Simulation summary

ErRuGe (space group Pnma) by r2SCAN => ε2^inter(0.5 eV) 45, ε2^inter(0.75 eV) 27, ε2^inter(1 eV) 22, ε2^inter(1.25 eV) 26, ε2^inter(1.5 eV) 21, ε2^inter(2 eV) 16
BaIn2Sn3 (space group C2/m) by r2SCAN => ε2^inter(3 eV) 13, ε2^inter(5 eV) 3.5
Co2Pt (space group I4/mmm) by r2SCAN => ε2^inter(3 eV) 12, ε2^inter(5 eV) 5.6
CaPtAl4 (space group Pmma) by r2SCAN => ε2^inter(0.5 eV) 11, ε2^inter(0.75 eV) 12, ε2^inter(1 eV) 16, ε2^inter(1.25 eV) 23, ε2^inter(1.5 eV) 28, ε2^inter(2 eV) 42
Hf3Pd12Ag (space group P4/mmm) by r2SCAN => ε2^inter(3 eV) 18, ε2^inter(5 eV) 7.8
CaLaMg2Ag4 (space group R-3m) by r2SCAN => ε2^inter(3 eV) 4.3, ε2^inter(5 eV) 5.5
Sr2PdPtZn (space group Imm2) by r2SCAN => ε2^inter(3 eV) 7.2, ε2^inter(5 eV) 4.7
LaSn (space group Cmcm) by r2SCAN => ε2^inter(0.5 eV) 20, ε2^inter(0.75 eV) 18, ε2^inter(1 eV) 18, ε2^inter(1.25 eV) 15, ε2^inter(1.5 eV) 16, ε2^inter(2 eV) 16
NiCu3 (space group P-6m2) by r2SCAN => ε2^inter(3 eV) 9.1, ε2^inter(5 eV) 5.4
Y3Zn2Al7 (space group R-3m) by r2SCAN => ε2^inter(0.5 eV) 65, ε2^inter(0.75 eV) 53, ε2^inter(1 eV) 49, ε2^inter(1.25 eV) 46, ε2^inter(1.5 eV) 44, ε2^inter(2 eV) 31
V5MoRu2 (space group I4/mmm) by r2SCAN => ε2^inter(3 eV) 32, ε2^inter(5 eV) 13
Ba3Pt2Ag3 (space group Cmcm) by r2SCAN => ε2^inter(3 eV) 9.2, ε2^inter(5 eV) 3.2
Ho3Ni6Si2 (space group Im-3m) by r2SCAN => ε2^inter(0.5 eV) 87, ε2^inter(0.75 eV) 61, ε2^inter(1 eV) 28, ε2^inter(1.25 eV) 22, ε2^inter(1.5 eV) 35, ε2^inter(2 eV) 27
Y3Ni3Cu (space group Cmcm) by r2SCAN => ε2^inter(3 eV) 13, ε2^inter(5 eV) 5.2
Tm2Mo3Si4 (space group P21/c) by r2SCAN => ε2^inter(0.5 eV) 68, ε2^inter(0.75 eV) 36, ε2^inter(1 eV) 31, ε2^inter(1.25 eV) 28, ε2^inter(1.5 eV) 23, ε2^inter(2 eV) 19
beta-TaRu by r2SCAN => ε2^inter(0.5 eV) 60, ε2^inter(0.75 eV) 32, ε2^inter(1 eV) 17, ε2^inter(1.25 eV) 17, ε2^inter(1.5 eV) 13, ε2^inter(2 eV) 13